Simulation summary

Compound; System; Theory; Remark; Result
amorphous Si2N2O; interstitial Na, mean over sites, Fermi level at the valence band's top, against bcc Na; r²SCAN; "the same calculation in HSE06 failed its lab check in oxides; a learned potential made the glass"; "defect formation energy (q = +1) -2.64 eV; defect formation energy (q = 0) 0.18 eV"
O60Sc40 glass; oxygen monovacancy (V_O), averaged over sites, EF = E_VBM, relative to O2 molecules; r²SCAN; "the same calculation in HSE06 failed its lab check; a learned potential made the glass"; "defect formation energy (q = +2) -0.62 eV; defect formation energy (q = +1) 2.79 eV; defect formation energy (q = 0) 6.36 eV; defect formation energy (q = -1) 10.49 eV; defect formation energy (q = -2) 14.74 eV"
O66.67Si33.33 glass; gallium-for-silicon substitution (Ga_Si), mean over defect sites, Fermi level at the valence band maximum, referenced to elemental Si and alpha-phase Ga; r²SCAN; "the same calculation in HSE06 failed its lab check; a learned potential made the glass"; "defect formation energy (q = 0) 6.01 eV; defect formation energy (q = -1) 6.99 eV; defect formation energy (q = -2) 14.75 eV"
O71.43Ta28.57 glass; titanium at an interstitial site (Ti_i), averaged over sites, EF = E_VBM, μ_Ti from ω-Ti; r²SCAN; "the same calculation in HSE06 failed its lab check; a learned potential made the glass"; "defect formation energy (q = +4) -12.34 eV; defect formation energy (q = +3) -9.87 eV; defect formation energy (q = +2) -6.88 eV; defect formation energy (q = +1) -3.62 eV; defect formation energy (q = 0) 0.04 eV"
O60In40 glass; vanadium-for-indium substitution, site-averaged value, EF = Ev, elemental references A2-type (bcc) V and tetragonal-phase In; r²SCAN; "the same calculation in HSE06 failed its lab check; a learned potential made the glass"; "defect formation energy (q = +2) -5.32 eV; defect formation energy (q = +1) -3.81 eV; defect formation energy (q = 0) -1.55 eV"
O60La20Al20 glass; hafnium-for-lanthanum substitution (Hf_La), averaged over sites, EF = E_VBM, μ_Hf from hcp Hf and μ_La from dhcp La; r²SCAN; "the same calculation in HSE06 failed its lab check; a learned potential made the glass"; "defect formation energy (q = +1) -2.10 eV; defect formation energy (q = 0) 1.78 eV; defect formation energy (q = -1) 5.70 eV"